Calculated properties

| Crystal | Space group | Functional | Result |
|---|---|---|---|
| Ag2 Ge1 Pb1 S4 | Aem2, #39 | PBEsol | unit cell volume 758.3 Å³; number of formula units Z 4 |
| Si2GeO6 | C222 | r²SCAN | conventional cell volume 261.4 Å³; number of formula units Z 2 |
| Cd3 Cu2 Sn1 | Cmmm, #65 | HSE06 | volume of the unit cell 229.7 Å³; number of formula units Z 2 |
| Ti2AlN MAX phase | - | PET-OMat-S (machine-learned potential) | cell volume V 106.1 Å³; number of formula units Z 2 |
| Ni2 Pd7 Sb1 | C2/m, #12 | r²SCAN | unit cell volume (20 atoms) 295.2 Å³ |
| Mo1 Se3 Ta2 Te3 | P3m1, #156 | rev-vdW-DF2 | unit-cell volume 215.0 Å³; number of atoms in the cell 9 |
| BaZrS3 | P63/mmc | LDA | volume of the unit cell 234.7 Å³; number of atoms in the cell 10 |
| As9 S5 Se1 | Cm, #8 | rev-vdW-DF2 | conventional cell volume 623.0 Å³; number of formula units Z 2 |